Computed values

Q: What does r2SCAN meta-GGA give for Ca2LaGaN (P4/mmm)?
A: The mass per unit volume is 4.22 g/cm³.